Computed values

With DFT (r2SCAN), we obtain for Ni$_2$HfSb in P6$_3$/mmc, No. 194 an electron occupation of the 3d subshell per nickel atom of 8.9, a DOS-weighted average of E − E$_F$ over occupied Ni 3d states of -2.17 eV, an electron occupation of the 5d subshell per hafnium atom of 3.2, a DOS-weighted average of E − E$_F$ over occupied Hf 5d states of -2.82 eV, an electron occupation of the 5s subshell per antimony atom of 1.5 and a DOS-weighted average of E − E$_F$ over occupied Sb 5s states of -10.93 eV.